{"formula": "TbAuSn", "sg": "P63mc", "xc": "HSE06", "remark": "4f levels left out", "calculated energy band gap [eV]": 0.00}
{"formula": "β-Cd(OH)2", "xc": "r²SCAN, of the electrons alone, at long wavelengths", "birefringence": 0.154, "n": 1.799, "measured": "refractive index = 1.7 (at 589 nm, least principal value)"}
{"formula": "triclinic C7H15B10CoS2", "sg": "No. 2", "xc": "r²SCAN+rVV10", "spontaneous magnetization [T]": 0.033}
{"formula": "monoclinic Tl2Te", "sg": "No. 15", "xc": "HSE06, corrected for spin-orbit coupling", "calculated energy band gap [eV]": 0.74}
{"formula": "rhombohedral NbWMn4GaGe", "sg": "No. 160", "xc": "r²SCAN+rVV10", "E_form [eV atom⁻¹]": -0.07}
{"formula": "tetragonal TmYMn2C2", "sg": "No. 115", "xc": "r2SCAN", "remark": "4f moments left out", "net spin moment [μB/atom]": 0.00}
{"formula": "Ca2CuRuO6", "sg": "P21/c", "case": "at 300 K", "xc": "r2SCAN", "third-order anharmonic force in classically sampled thermal configurations as a percent of the harmonic force": 18, "percent of heat-carrying phonon scattering due to four-phonon processes": 9, "wave-like tunneling share of κL in percent": 13}
{"formula": "SrCeTi2O6", "sg": "I-42m", "xc": "r²SCAN+U", "strontium electric field gradient (Vzz) [×10²¹ V/m²]": -4.98, "EFG asymmetry parameter η at the Sr site": 0.00, "modulus of the strontium nuclear quadrupole coupling e²Qq/h [MHz]": 36.7, "max. NQR freq. (Sr) [MHz]": 6.12, "titanium electric field gradient (Vzz) [×10²¹ V/m²]": -0.66, "EFG asymmetry parameter η at the Ti site": 0.00}
{"formula": "tetragonal HfTi2V2N5", "sg": "No. 139", "case": "(110) face, d_slab = 4.2 Å", "xc": "PBEsol", "surface energy [J m-2]": 1.38}
{"formula": "PbIrF7", "sg": "P-1", "xc": "r²SCAN+rVV10", "net spin moment [μB/atom]": 0.00}
{"formula": "C15H13N3", "sg": "P21", "xc": "r²SCAN+rVV10", "mean net atomic charge of C from Bader analysis [e]": 0.05, "mean net atomic charge of H from Bader analysis [e]": 0.07, "mean net atomic charge of N from Bader analysis [e]": -0.55}
{"formula": "orthorhombic Mn5Ge2", "sg": "No. 72", "case": "(010) face, top layer Mn, then Mn and Ge", "xc": "r2SCAN", "vacuum work function [eV]": 4.06}
{"formula": "tetragonal TbRu2Si2", "sg": "No. 139", "xc": "r2SCAN", "E_form [eV atom⁻¹]": -0.98}
{"formula": "NaBa2O6Br", "sg": "Fm-3m", "xc": "PBE0@PBE", "calculated energy band gap [eV]": 3.42}
{"formula": "monoclinic Y3Rh2Ge4", "sg": "No. 12", "xc": "r2SCAN", "electron occupation of the 4d subshell per yttrium atom": 2.1, "occupied Y 4d band center relative to the Fermi level [eV]": -2.65, "electron occupation of the 4d subshell per rhodium atom": 8.4, "occupied Rh 4d band center relative to the Fermi level [eV]": -2.98, "electron occupation of the 4s subshell per germanium atom": 1.4, "occupied Ge 4s band center relative to the Fermi level [eV]": -9.06}
{"formula": "wurtzite-derived Mg2PN3", "case": "under biaxial strain of +2.4% in the (100) plane", "xc": "MACE-MPA-0 (machine-learned potential)", "strain energy per atom [meV atom⁻¹]": 10.90, "mean in-plane stress (negative in compression) [GPa]": 6.484}